r2SCAN meta-GGA run on Mg3Nb2O8 (space group C2/m), T = 300 K finished: frequency below which phonons contribute 50% of κ_L in 100 nm grains = 100 1/cm, frequency below which phonons contribute 90% of κ_L in 100 nm grains = 282 1/cm
r2SCAN meta-GGA run on monoclinic celsian BaAl2Si2O8, T = 600 K finished: frequency below which phonons contribute 50% of κ_L in 100 nm grains = 84 1/cm, frequency below which phonons contribute 90% of κ_L in 100 nm grains = 563 1/cm
r2SCAN meta-GGA run on NaDyPd6O8 (space group Pm-3), T = 600 K finished: frequency below which phonons contribute 50% of κ_L in 100 nm grains = 73 1/cm, frequency below which phonons contribute 90% of κ_L in 100 nm grains = 198 1/cm
r2SCAN+U run on CaMo2O4 (space group Fd-3m), T = 600 K finished: frequency below which phonons contribute 50% of κ_L in 100 nm grains = 78 1/cm, frequency below which phonons contribute 90% of κ_L in 100 nm grains = 206 1/cm
r2SCAN meta-GGA run on AlTaO4 (space group Pnc2), T = 600 K finished: frequency below which phonons contribute 50% of κ_L in 100 nm grains = 90 1/cm, frequency below which phonons contribute 90% of κ_L in 100 nm grains = 417 1/cm
r2SCAN meta-GGA run on KZnB3O6 (space group P-1), T = 300 K finished: frequency below which phonons contribute 50% of κ_L in 100 nm grains = 56 1/cm, frequency below which phonons contribute 90% of κ_L in 100 nm grains = 173 1/cm
r2SCAN meta-GGA run on Na4IrO4 (space group I4/m), T = 300 K finished: frequency below which phonons contribute 50% of κ_L in 100 nm grains = 74 1/cm, frequency below which phonons contribute 90% of κ_L in 100 nm grains = 208 1/cm
r2SCAN meta-GGA run on CaMgSnO4 (space group Imma), T = 600 K finished: frequency below which phonons contribute 50% of κ_L in 100 nm grains = 82 1/cm, frequency below which phonons contribute 90% of κ_L in 100 nm grains = 263 1/cm
r2SCAN+rVV10 run on KAuS (space group Cmcm), at 300 K finished: frequency below which phonons contribute 50% of κ_L in 100 nm grains = 37 1/cm, frequency below which phonons contribute 90% of κ_L in 100 nm grains = 109 1/cm
r2SCAN meta-GGA run on Sr2MnN3 (space group P-1), T = 600 K finished: frequency below which phonons contribute 50% of κ_L in 100 nm grains = 67 1/cm, frequency below which phonons contribute 90% of κ_L in 100 nm grains = 211 1/cm